compound  symmetry  method  result
orthorhombic Sc<sub>3</sub>As<sub>2</sub>S  Immm, orthorhombic  r2SCAN  ħω_p,a 4.2 eV; plasma energy ħω_p in the b direction 4.4 eV; plasma energy along the c axis 4.2 eV
LaAg2Zn3  P6/mmm  r2SCAN  plasma energy ħω_p 5.1 eV; rms Fermi velocity √⟨v_F²⟩ 0.64 ×10⁶ m/s; logarithmic moment ω<sub>ln</sub> of the Eliashberg function 9.8 meV; ħω̄_2 11 meV; Eliashberg function moment 2∫ω α²F(ω) dω 73 meV²; phonon energy ħω where cumulative λ(ω) reaches λ/2 8.8 meV
hexagonal La<sub>5</sub>InAl<sub>5</sub>  P-6m2, hexagonal  r2SCAN  ħω_p,a 2.1 eV; plasma energy along the c axis 2.1 eV
C15 LaNi2  Fd-3m  r2SCAN  plasma energy ħω_p 3.7 eV; rms Fermi velocity √⟨v_F²⟩ 0.43 ×10⁶ m/s; spin-summed density of states at the Fermi energy 0.46 per eV per atom; λ 0.36; transport EPC parameter 0.39; phonon energy ħω where cumulative λ<sub>tr</sub>(ω) reaches λ<sub>tr</sub>/2 8.6 meV
cubic Cu<sub>7</sub>Al  Fm-3m, cubic  r2SCAN  plasma energy ħω_p 7.9 eV; rms Fermi velocity √⟨v_F²⟩ 1.01 ×10⁶ m/s; logarithmic moment ω<sub>ln</sub> of the Eliashberg function 18 meV; ħω̄_2 22 meV; Eliashberg function moment 2∫ω α²F(ω) dω 86 meV²; phonon energy ħω where cumulative λ(ω) reaches λ/2 18 meV
orthorhombic Ca<sub>2</sub>Cu<sub>5</sub>Al<sub>5</sub>  Pmmm, orthorhombic  r2SCAN  ħω_p,a 5.7 eV; plasma energy ħω_p in the b direction 4.9 eV; plasma energy along the c axis 5.0 eV
hexagonal DyPtAs  P6<sub>3</sub>/mmc, hexagonal  r2SCAN  plasma energy ħω_p 3.0 eV; rms Fermi velocity √⟨v_F²⟩ 0.56 ×10⁶ m/s; logarithmic moment ω<sub>ln</sub> of the Eliashberg function 9.0 meV; ħω̄_2 12 meV; Eliashberg function moment 2∫ω α²F(ω) dω 47 meV²; phonon energy ħω where cumulative λ(ω) reaches λ/2 9.7 meV
cubic W<sub>7</sub>Mo  Im-3m, cubic  r2SCAN  plasma energy ħω_p 7.4 eV; rms Fermi velocity √⟨v_F²⟩ 0.93 ×10⁶ m/s; logarithmic moment ω<sub>ln</sub> of the Eliashberg function 20 meV; ħω̄_2 21 meV; Eliashberg function moment 2∫ω α²F(ω) dω 120 meV²; phonon energy ħω where cumulative λ(ω) reaches λ/2 20 meV
orthorhombic Pd<sub>5</sub>Al<sub>3</sub>  Pbam, orthorhombic  r2SCAN  ħω_p,a 3.5 eV; plasma energy ħω_p in the b direction 4.0 eV; plasma energy along the c axis 4.1 eV
MgPdAu2  P4/mmm  r2SCAN  plasma energy ħω_p 5.7 eV; rms Fermi velocity √⟨v_F²⟩ 1.05 ×10⁶ m/s; logarithmic moment ω<sub>ln</sub> of the Eliashberg function 11 meV; ħω̄_2 15 meV; Eliashberg function moment 2∫ω α²F(ω) dω 29 meV²; phonon energy ħω where cumulative λ(ω) reaches λ/2 10 meV
tetragonal La<sub>3</sub>Ni<sub>2</sub>B<sub>2</sub>N<sub>3</sub>  I4/mmm, tetragonal  r2SCAN  ħω_p,a 4.8 eV; plasma energy along the c axis 2.7 eV
tetragonal Mg<sub>3</sub>Pd<sub>4</sub>Zn  I4/mmm, tetragonal  r2SCAN  plasma energy ħω_p 6.8 eV; rms Fermi velocity √⟨v_F²⟩ 1.09 ×10⁶ m/s; logarithmic moment ω<sub>ln</sub> of the Eliashberg function 14 meV; ħω̄_2 19 meV; Eliashberg function moment 2∫ω α²F(ω) dω 53 meV²; phonon energy ħω where cumulative λ(ω) reaches λ/2 14 meV
orthorhombic TaMo<sub>3</sub>  Immm, orthorhombic  PBEsol+SOC  plasma energy ħω_p 7.2 eV; rms Fermi velocity √⟨v_F²⟩ 0.83 ×10⁶ m/s; logarithmic moment ω<sub>ln</sub> of the Eliashberg function 22 meV; ħω̄_2 24 meV; Eliashberg function moment 2∫ω α²F(ω) dω 140 meV²; phonon energy ħω where cumulative λ(ω) reaches λ/2 24 meV
Cr3Si-type Mo<sub>3</sub>Os  -  PBEsol+SOC  plasma energy ħω_p 4.6 eV; rms Fermi velocity √⟨v_F²⟩ 0.36 ×10⁶ m/s; logarithmic moment ω<sub>ln</sub> of the Eliashberg function 14 meV; ħω̄_2 17 meV; Eliashberg function moment 2∫ω α²F(ω) dω 380 meV²; phonon energy ħω where cumulative λ(ω) reaches λ/2 13 meV
tetragonal TaNbMn<sub>2</sub>  P4/mmm, tetragonal  r2SCAN  plasma energy ħω_p 4.9 eV; rms Fermi velocity √⟨v_F²⟩ 0.71 ×10⁶ m/s; logarithmic moment ω<sub>ln</sub> of the Eliashberg function 25 meV; ħω̄_2 29 meV; Eliashberg function moment 2∫ω α²F(ω) dω 110 meV²; phonon energy ħω where cumulative λ(ω) reaches λ/2 30 meV
ZrPd2Pt5  I4/mmm  r2SCAN  plasma energy ħω_p 4.0 eV; rms Fermi velocity √⟨v_F²⟩ 0.30 ×10⁶ m/s; spin-summed density of states at the Fermi energy 1.10 per eV per atom; λ 0.35; transport EPC parameter 0.36; phonon energy ħω where cumulative λ<sub>tr</sub>(ω) reaches λ<sub>tr</sub>/2 13 meV
HfZr3N  Pm-3m  r2SCAN  plasma energy ħω_p 4.3 eV; rms Fermi velocity √⟨v_F²⟩ 0.39 ×10⁶ m/s; logarithmic moment ω<sub>ln</sub> of the Eliashberg function 16 meV; ħω̄_2 21 meV; Eliashberg function moment 2∫ω α²F(ω) dω 230 meV²; phonon energy ħω where cumulative λ(ω) reaches λ/2 17 meV
hexagonal Co<sub>3</sub>Al<sub>9</sub>Si  P6<sub>3</sub>/mmc, hexagonal  r2SCAN  plasma energy ħω_p 3.6 eV; rms Fermi velocity √⟨v_F²⟩ 0.53 ×10⁶ m/s; logarithmic moment ω<sub>ln</sub> of the Eliashberg function 28 meV; ħω̄_2 32 meV; Eliashberg function moment 2∫ω α²F(ω) dω 220 meV²; phonon energy ħω where cumulative λ(ω) reaches λ/2 30 meV
cubic FeIr<sub>3</sub>  Pm-3m, cubic  PBEsol  plasma frequency per spin channel 4.1 eV; DOS at E<sub>F</sub> per spin channel 0.56 per eV per atom; electron-phonon coupling strength for carriers of either spin 0.60; spin-resolved λ<sub>tr</sub> (either spin channel) 0.62
tetragonal CaPt<sub>3</sub>P  P4/nmm, tetragonal  PBEsol+SOC  plasma energy ħω_p 3.5 eV; rms Fermi velocity √⟨v_F²⟩ 0.42 ×10⁶ m/s; spin-summed density of states at the Fermi energy 0.45 per eV per atom; λ 0.82; transport EPC parameter 0.72; phonon energy ħω where cumulative λ<sub>tr</sub>(ω) reaches λ<sub>tr</sub>/2 9.1 meV
Heusler Ni<sub>2</sub>ZrIn  -  r2SCAN  plasma energy ħω_p 4.2 eV; rms Fermi velocity √⟨v_F²⟩ 0.36 ×10⁶ m/s; logarithmic moment ω<sub>ln</sub> of the Eliashberg function 11 meV; ħω̄_2 13 meV; Eliashberg function moment 2∫ω α²F(ω) dω 120 meV²; phonon energy ħω where cumulative λ(ω) reaches λ/2 11 meV
orthorhombic SrAu<sub>2</sub>Al<sub>5</sub>  Immm, orthorhombic  PBEsol+SOC  ħω_p,a 5.3 eV; plasma energy ħω_p in the b direction 4.1 eV; plasma energy along the c axis 4.2 eV
rhombohedral Ga<sub>2</sub>Ti<sub>5</sub>N<sub>3</sub>  R-3m, rhombohedral  r2SCAN  ħω_p,a 3.1 eV; plasma energy along the c axis 2.6 eV
cubic Hf<sub>2</sub>C  Fd-3m, cubic  r2SCAN  plasma energy ħω_p 2.9 eV; rms Fermi velocity √⟨v_F²⟩ 0.38 ×10⁶ m/s; spin-summed density of states at the Fermi energy 0.35 per eV per atom; λ 0.18; transport EPC parameter 0.25; phonon energy ħω where cumulative λ<sub>tr</sub>(ω) reaches λ<sub>tr</sub>/2 17 meV